With r2SCAN+rVV10, we obtain for SnTe2Se6 (C2/m) an elastic constant (C44) of 17.3 GPa, an elastic constant (C55) of 22.0 GPa, an elastic constant (C66) of 20.3 GPa, an elastic constant (C15) of 9.7 GPa, an elastic constant (C25) of 6.6 GPa and an elastic constant (C35) of 15.2 GPa.
Calculations on N vacancy in CdC4N2H4Cl2 (C2/m) (in equilibrium with the phases into which the crystal would decompose) with r2SCAN+rVV10 with HSE06 band edges yield a formation energy with Fermi level at valence band top (charge +1) of 1.67 eV, a formation energy with Fermi level at valence band top (charge 0) of 1.66 eV and a formation energy with Fermi level at valence band top (charge -1) of 4.37 eV.
With TM, we obtain for SrLuO4 (Cm) (remark: doubtful: a missing or small moment may come from starting with too little spin, or none) a density of states within about 0.2 eV of the Fermi level of 1.022 states/eV per atom.
Calculations on the interface between TiAl and AlGaN2(000-1) with r2SCAN yield an interface energy of -0.63 J/m².
With r2SCAN with HSE06 band edges, we obtain for La on Ca's site in Ca2TiO4 (Pnma) (site 4c at 0.22 0.25 0.49, in the growth that favours it most) (remark: further charges may be stable) a formation energy with Fermi level at valence band top (charge +1) of -3.82 eV and a formation energy with Fermi level at valence band top (charge -1) of 7.06 eV.
With r2SCAN + spin-orbit coupling, we obtain for CoRuRh2 (Pmmm, No. 47) an orbital moments (spins along a, Co) of 0.082 μB and an orbital moments (spins along b, Co) of 0.096 μB.
With r2SCAN, we obtain for ZrRh6Ga5 (Cmmm, No. 65) a shear modulus of 73.7 GPa, a Young's modulus of 198 GPa, a Poisson ratio of 0.34, a density of 10.3 g/cm³, a hydrostatic bulk modulus of 205 GPa and a universal anisotropy index of 0.67.
With r2SCAN+U, we obtain for Ni3Mn(PO4)4 (Pm, No. 6) a states at the Fermi level of 0.088 per eV per atom.